First-principles data

r2SCAN+U predicts that MoTi2Sr3O9 (C2/m) (remark: without LO-TO splitting) has an ω_max(Γ) of 817 cm-1.
r2SCAN with spin–orbit coupling gives IrFe3 (P2/m) a magnetic anisotropy constant K of 2.05 MJ/m³, a MAE of 0.22 meV per magnetic atom, a magnetic anisotropy field H_K of 2.4 T, a magnetic hardness parameter √(K/(μ₀M_s²)) of 0.74, a theoretical limit of the magnetic energy product (BH)_max of 941 kJ/m³ and a magnetization due to electron spin of 2.17 T.
r2SCAN+rVV10 predicts that NpSe4Br6 (P-1) has a cell volume per atom of 32.1 Å3/atom.
r2SCAN+rVV10 predicts that Sn3KAs3 (Pnma) has a Pugh's ratio B/G of 1.39, a longitudinal speed of sound of 3.00 km/s, a transverse speed of sound of 1.82 km/s, an average speed of sound of 2.01 km/s, a Θ_D of 195 K and a minimum lattice thermal conductivity κ_min of 0.39 W/(m K).
r2SCAN meta-GGA gives SnRh4HfMg2 (P4/mmm) an EFG tensor eigenvalue V_zz for Hf of 2.54 ×10²¹ V/m², a quadrupole asymmetry parameter for hafnium of 0.00, a Hf quadrupolar coupling magnitude of 207 MHz, a highest pure quadrupole resonance frequency of hafnium of 44.3 MHz, an EFG tensor eigenvalue V_zz for Rh of -3.36 ×10²¹ V/m² and a quadrupole asymmetry parameter for rhodium of 0.91.
r2SCAN with HSE06 band edges gives H at an interstitial site (H_i) in xenotime ErPO4 (remark: further charges may be stable; 4f levels left out) a (1+/1-) CTL above the VBM of 4.91 eV and a (1+/1-) CTL below the CBM of 3.18 eV.
r2SCAN with HSE06's shift gives amorphous Sn0.07Se0.74S0.19 (remark: a learned potential made the glass; this method failed a lab check: Tauc gap, between like materials) a calculated band gap energy by the Tauc method of 1.508 eV.
HSE06 with spin–orbit coupling predicts that p-type transport in Ca6Te5Se (C2/m) has a thermoelectric power at 900 K and a carrier density of 1e+18 cm⁻³ of 598 uV/K, a thermoelectric power at 900 K and a carrier density of 1e+19 cm⁻³ of 401 uV/K, a thermoelectric power at 900 K and a carrier density of 1e+20 cm⁻³ of 212 uV/K and a thermoelectric power at 900 K and a carrier density of 1e+21 cm⁻³ of 69 uV/K.